Simulation summary

- Ba4Cu3Ge20 clathrate: RPBE cell volume V 1304 Å³, number of atoms in the cell 54, volume per atom 24.15 Å³
- Co2B in Fddd: GGA-PBEsol volume of the unit cell 402.7 Å³, number of atoms in the cell 48
- AsNO in I212121: HSEsol volume of the unit cell 176.9 Å³, number of atoms in the cell 12
- ZrTiS4Br4 in C2: r²SCAN+D3(BJ) cell volume V 505.9 Å³, number of formula units Z 2
- GeO5W in I4mm: GGA-PBE unit cell volume (14 atoms) 230.0 Å³
- Nb4Si4Ta3Ti in C2/m: r²SCAN cell volume 394.7 Å³, number of atoms in the cell 24
- zirconium(IV) chloride in P2/c: r²SCAN+D3(BJ) unit cell volume (10 atoms) 272.7 Å³
- Cd3SSe3TeZn2 in Cm: r²SCAN unit cell volume 531.8 Å³, number of formula units Z 2, volume per atom 26.59 Å³
- C2SiTa in Pmm2: GGA-PBEsol unit cell volume 45.70 Å³, number of atoms in the cell 4, volume per atom 11.43 Å³
- Ag2BrI in P4/mmm: PET-OMat-S (machine-learned potential) conventional cell volume 108.2 Å³, number of formula units Z 1, volume per atom 27.05 Å³
- CdI2-type hafnium diselenide: r²SCAN+D3(BJ) volume of the unit cell 75.67 Å³, number of atoms in the cell 3
- GaN6Y5 in P-6m2: PET-OMat-S (machine-learned potential) unit cell volume (Z = 1) 198.0 Å³
- Cs2LuScTe4 in R-3m: HSEsol volume of the unit cell (hexagonal axes) 859.5 Å³, number of atoms in the cell 24, volume per atom 35.81 Å³
- O13Pu4Rb3 in I4/mmm: r²SCAN conventional cell volume (Z = 2) 626.0 Å³, volume per atom 15.65 Å³
- TiCu3 in Pmmn: r²SCAN unit cell volume (Z = 2) 100.8 Å³
- Al2Au6In in C2/c: r²SCAN volume of the unit cell 661.0 Å³, number of formula units Z 4
- Mg5Pt6Zn in Cmmm: r²SCAN volume of the conventional unit cell (Z = 2) 364.8 Å³
- ordered PbS0.5Se0.5 in P4/mmm: MACE-MPA-0 (machine-learned potential) volume of the unit cell (4 atoms) 115.3 Å³, volume per atom 28.83 Å³
- LaTl in P4/mmm: r²SCAN unit-cell volume (2 atoms) 62.10 Å³, volume per atom 31.05 Å³
- GeSn4S7Se3 in P3m1: r²SCAN+rVV10 volume of the conventional unit cell 350.2 Å³, number of atoms in the cell 15
- SiO2 in Pna21: Tersoff (force field) unit cell volume 189.0 Å³, number of formula units Z 4
- Al2InNi5 in Cmmm: r²SCAN conventional cell volume 196.2 Å³, number of atoms in the cell 16
- AlHfSi in Cmcm: r²SCAN conventional cell volume (12 atoms) 202.9 Å³
- AuP2SbSe6 in C2: PBE+D3(BJ) unit cell volume (Z = 2) 495.1 Å³
- Fr6S2IBr in P-6m2: MS-PBEl unit-cell volume 607.2 Å³, number of atoms in the cell 10
- Pt3S5Se5Sn2 in P3m1: HSE06+D3 volume of the unit cell (Z = 1) 329.4 Å³
- copper aluminium diselenide in P42/m: HSE unit cell volume 230.2 Å³, number of atoms in the cell 8, volume per atom 28.77 Å³
- F6Na2Th in Immm: SevenNet-l3i5 (machine-learned potential) volume of the conventional unit cell (18 atoms) 271.5 Å³
- ZrSiO4 in I41/amd: LDA volume of the conventional unit cell (24 atoms) 255.6 Å³, volume per atom 10.65 Å³
- S2Yb in P-1: r²SCAN unit cell volume (Z = 8) 509.0 Å³
- Fe4Ge7V4 in I4/mmm: GGA-PBE cell volume V (60 atoms) 817.2 Å³
- MoO8WZr in P3m1: rVV10 (remark: doubtful: it relaxed to a cell whose proportions differ from the given one's by over 8%) unit cell volume 176.3 Å³, number of formula units Z 1, volume per atom 16.03 Å³